Task: estimate the DFT (r2SCAN) result for Sc2Zn5Ba3O11 [F-43m, cubic].
Answer: bulk modulus divided by modulus of rigidity 2.24, P-wave velocity VP 5.65 km/s, sound velocity vT (shear mode) 2.99 km/s, mean sound speed 3.34 km/s, Debye temp. 414 K and theoretical minimum κL 1.1 W m-1 K-1

Task: estimate the r²SCAN+U+rVV10 result for NiB2F8 [C2/c, monoclinic].
Answer: bulk modulus divided by modulus of rigidity 1.46, P-wave velocity VP 3.01 km/s, sound velocity vT (shear mode) 1.80 km/s, mean sound speed 1.99 km/s, Debye temp. 262 K and theoretical minimum κL 0.72 W m-1 K-1